DFT results

BaHf(BO3)2 [R-3c], interstitial H, in the growth that favours it most
functional: r2SCAN with HSE06 band edges
energy of defect formation with the Fermi level at the gap centre: 1.63 eV

Y2In2SeS3 [No. 156]
functional: r2SCAN+rVV10
E_hull: 87 meV/atom
atomization energy per atom: 4.83 eV per atom
mass density: 4.66 g/cm3

Ti2NbIr [Ama2]
functional: r2SCAN
mean atomic volume: 16.1 Å3/atom

CaZn4SeTe4 [Imm2]
functional: r2SCAN
effective mass of electrons: 0.15 m_0

P-3m1 La2O3(01-11) on P-3m1 Ge2As2Te5(0001), fit 2
functional: r2SCAN+rVV10 with HSE06 band edges
band offset VBM(La2O3) − VBM(Ge2As2Te5): -1.65 eV
band offset CBM(La2O3) − CBM(Ge2As2Te5): 3.18 eV

Mg3Al14O24 [Cm]
functional: r2SCAN
stiffness coefficient c44: 148 GPa
stiffness coefficient c55: 112 GPa
stiffness coefficient c66: 79.0 GPa
stiffness coefficient c15: -11.8 GPa
stiffness coefficient c25: -33.1 GPa
stiffness coefficient c35: 51.8 GPa

P-31m BaSb2O6(11-20) on P-4m2 AlInAs2(001) [zincblende (100)]
functional: r2SCAN+rVV10 with HSE06 band edges
band offset VBM(BaSb2O6) − VBM(AlInAs2): -3.58 eV
band offset CBM(BaSb2O6) − CBM(AlInAs2): -0.11 eV

AgFe2Cl6 [No. 5]
functional: r2SCAN+U+rVV10
E_hull: 69 meV/atom
mass density: 3.18 g/cm3

Pm2TbIn3Se6 [No. 12]
functional: r2SCAN+rVV10 shifted to the HSE06 gap
refractive index extrapolated to infinite wavelength: 2.93
electronic part of the relative permittivity (εel): 8.59
index of refraction at 589 nm: 3.42
birefringence in the long-wavelength limit: 0.151
birefringence at 589 nm: 0.369
photon energy at which the direct absorption coefficient reaches 1 μm⁻¹: 2.00 eV

CaBiTeO6 [No. 163]
functional: r2SCAN
volume dependence of the magnetic moment, ∂ln m/∂ln V: 0.00
inverse volume compressibility: 80.0 GPa

Y4TiO4Se4 [C2/m], Se vacancy, site 4i at 0.12 0 0.63, in the growth that favours it most
functional: r2SCAN with HSE06 band edges
remark: further charges may be stable; By its imaginary polar vibration the perfect crystal would distort at 0 K, and these numbers are for the undistorted form
energy of defect formation with the Fermi level at the gap centre: -0.42 eV

Ga2NP [No. 156]
functional: PBEsol
E_f: -0.25 eV per atom